Computed values

formula & symmetry & theory & result \\
\hline
NbW$_{3}$O$_{8}$ & Cmmm & DFT-PBEsol & unit cell volume 269.5 Å³; number of atoms in the cell 24 \\
MgGa2Se3Te & P1 & rMS-RPBEl & unit cell volume 199.6 Å³; number of formula units Z 1 \\
La$_{3}$Ni$_{2}$Au$_{2}$ & C2/m & DFT-HSE06 & unit cell volume 336.9 Å³; number of atoms in the cell 14; volume per atom 24.07 Å³ \\
ZrAuCd2 & P4/mmm & DFT-HSE06 & unit cell volume 81.41 Å³; number of atoms in the cell 4 \\
NbSe2F & P4/mmm & SevenNet-l3i5 (machine-learned potential) & unit cell volume (Z = 1) 105.5 Å³ \\
Bi$_{2}$AlTe$_{2}$Br$_{5}$ & P$\bar{1}$ & r2SCAN+D4 & unit cell volume 668.2 Å³; number of formula units Z 2; volume per atom 33.41 Å³ \\
Hf$_{5}$CuAl$_{2}$ & I4/mcm & DFT-r2SCAN & unit cell volume (32 atoms) 617.6 Å³ \\
Ga4BNAs4 & Imm2 & DFT-r2SCAN & unit cell volume 371.0 Å³; number of atoms in the cell 20; volume per atom 18.55 Å³ \\
Pd$_{2}$B & P6$_{3}$/mmc & DFT-HSE06 & unit cell volume 74.15 Å³; number of formula units Z 2 \\
Ag$_{2}$VI$_{3}$O$_{11}$ & Pbca & PBE+U & unit cell volume (Z = 8) 2089 Å³ \\
Cd3HgS4 & Pm-3m & DFT-r2SCAN & unit cell volume 164.5 Å³; number of formula units Z 1; volume per atom 20.56 Å³ \\
V2Co2Ir & P4/mbm & DFT-r2SCAN & unit cell volume (Z = 2) 120.9 Å³ \\
Ba$_{2}$CdPuO$_{6}$ & P2$_{1}$/c & DFT-r2SCAN & unit cell volume (20 atoms) 316.2 Å³; volume per atom 15.81 Å³ \\
Pd$_{2}$AgZn & Fm$\bar{3}$m & MS2 & unit cell volume (Z = 4) 235.7 Å³ \\
Zn$_{2}$Cd$_{3}$SSe$_{4}$ & Imm2 & vdW-DF2 & unit cell volume 578.0 Å³; number of formula units Z 2 \\
Pd$_{2}$Pt$_{2}$Au$_{3}$ & C2/m & DFT-r2SCAN & unit cell volume 225.3 Å³; number of formula units Z 2; volume per atom 16.09 Å³ \\
In$_{4}$NP$_{2}$As & P3m1 & DFT-r2SCAN & unit cell volume (Z = 1) 189.6 Å³ \\
MgZnSc4O8 & F-43m & SevenNet-0+D3(BJ) (machine-learned potential) & unit cell volume 671.3 Å³; number of formula units Z 4; volume per atom 11.99 Å³ \\
BiSbSeTe$_{2}$ & C2 & optB88-vdW & unit cell volume 672.7 Å³; number of formula units Z 4 \\
thallium antimony disulfide (TlSbS$_{2}$) & C2/c & DFT-PBE & unit cell volume 493.3 Å³; number of formula units Z 4 \\
ScOCl & Pmmn & r2SCAN+rVV10 & unit cell volume 110.3 Å³; number of formula units Z 2 \\
YNiBi$_{2}$ & P4/nmm & DFT-r2SCAN & unit cell volume (Z = 2) 192.5 Å³; volume per atom 24.06 Å³ \\
Pd4AgAu2 & P1 & DFT-r2SCAN & unit cell volume 223.3 Å³; number of atoms in the cell 14 \\
Be$_{2}$(BO$_{3}$)(NO$_{3}$) & Pma2 & DFT-r2SCAN & unit cell volume (40 atoms) 431.2 Å³; volume per atom 10.78 Å³ \\
CuAlTeSe & I212121 & r2SCAN+rVV10 & unit cell volume (16 atoms) 386.2 Å³ \\
ordered SrS$_{0.25}$Se$_{0.75}$ & P2/c & DFT-r2SCAN & unit cell volume (16 atoms) 480.5 Å³ \\
Fe$_{5}$Sn$_{3}$ & Cmmm & DFT-PBEsol & unit cell volume 227.0 Å³; number of atoms in the cell 16 \\
La2YFe2RuSi6 & C2/m & PET-OMat-S (machine-learned potential) & unit cell volume 434.5 Å³; number of formula units Z 2; volume per atom 18.10 Å³ \\
LaTeI & R$\bar{3}$m & r2SCAN+D4 & unit cell volume (hexagonal axes, 18 atoms) 751.3 Å³ \\
CdBe2S2Se & Imm2 & vdW-DF3-opt2 & unit cell volume 218.8 Å³; number of atoms in the cell 12 \\
V$_{6}$FeIr & Pm$\bar{3}$ & PET-OMat-S (machine-learned potential) & unit cell volume (Z = 1) 105.2 Å³ \\
Hf$_{2}$ZrS$_{4}$Te$_{2}$ & C2/m & r2SCAN+D3(BJ) & unit cell volume 472.2 Å³; number of formula units Z 2 \\